Simulation summary

AgPdF4 (space group I4/mcm) / DFT-r2SCAN / magnetic moment: 0.2 μB per atom
Sc-Co-Al compound Sc3Co8Al (space group #160) / DFT-r2SCAN / magnetic moment: 0.9 μB per atom
Eu3S4 (europium(II,III) sulfide) (space group #220) / DFT-r2SCAN / magnetic moment: 2.7 μB per atom
ordered InAs0.25P0.75 (space group #38) / B3LYP / magnetic moment: 0.0 μB per atom
Ni-Zn-In compound Ni6ZnIn (space group #123) / DFT-r2SCAN / magnetic moment: 0.3 μB per atom
barium silver americium selenide BaAgAmSe3 (space group #63) / r2SCAN+rVV10 / magnetic moment: 1.0 μB per atom
ZrCo4Cu (space group F-43m), spins tetrahedral / DFT-r2SCAN / magnetic moment: 0.0 μB per atom
lithium cobalt chromium oxide Li2CoCrO4 (space group #12) / WC / magnetic moment: 0.0 μB per atom
Cd3SiO5 (tricadmium silicate) (space group #215) / DFT-r2SCAN / magnetic moment: 0.0 μB per atom
Sc2Mn2Sn2C (space group C2/m) / DFT-r2SCAN / magnetic moment: 0.0 μB per atom
Ti3FeIr2GaAl2 (space group Amm2) / DFT-r2SCAN / magnetic moment: 0.2 μB per atom
niobium manganese boride Nb2MnB2 (space group #127) / DFT-r2SCAN / magnetic moment: 0.0 μB per atom
cobalt zinc germanide Co2ZnGe2 (space group #164) / DFT-r2SCAN / magnetic moment: 0.0 μB per atom
HfSnO3 (space group R-3) / r2SCAN+rVV10 / magnetic moment: 0.0 μB per atom
barium calcium phosphide Ba2CaP2 (space group #63) / r2SCAN+rVV10 / magnetic moment: 0.0 μB per atom
Pd-Pt-Au compound Pd3PtAu2 (space group #123) / DFT-r2SCAN / magnetic moment: 0.2 μB per atom
VCl3 (space group R-3) / BEEF-vdW / magnetic moment: 0.5 μB per atom
SeO (space group P3121) / r2SCAN+rVV10 / magnetic moment: 0.0 μB per atom
FeSn2Te2F2 (space group P-4m2) / DFT-r2SCAN / magnetic moment: 0.0 μB per atom
LiPuO2(PO4) (space group #2) / r2SCAN+U / magnetic moment: 0.2 μB per atom
copper molybdenum oxide Cu4Mo5O17 (space group #2) / HSEsol / magnetic moment: 0.0 μB per atom
Y-Mn-Co compound Y3MnCo3 (space group #12) / DFT-r2SCAN / magnetic moment: 0.0 μB per atom
MnAl (manganese aluminum) (space group #221), +2% biaxial strain in the (111) plane, other dimensions held / DFT (LDA) / magnetic moment: 0.9 μB per atom
hafnium nitride Hf7N8 (space group #2) / DFT-r2SCAN / magnetic moment: 0.0 μB per atom
lanthanum iron boride La2Fe17B3 (space group #166) / DFT-PBE / magnetic moment: 1.6 μB per atom
lanthanum niobium germanide La3Nb2Ge2 (space group #129) / DFT-r2SCAN (remark: the magnetic order is undecided) / magnetic moment: 0.1 μB per atom
molybdenum silicide Mo4Si (space group #198) / DFT-r2SCAN / magnetic moment: 0.0 μB per atom
MnPt (platinum manganese) (space group #123) / vdW-DF3-opt2 (remark: in its own antiferromagnetic order) / magnetic moment: 0.0 μB per atom
BeAl2SiP4 (space group #7) / DFT-HSE06 / magnetic moment: 0.0 μB per atom
Mn2GeBr6 (space group #12) / MVS / magnetic moment: 1.1 μB per atom
vanadium molybdenum selenide VMoSe4 (space group #187) / BEEF-vdW / magnetic moment: 0.2 μB per atom
Ca4Fe (space group Pm-3m), on the lattice of Ca4Pt / DFT-PBEsol / magnetic moment: 0.4 μB per atom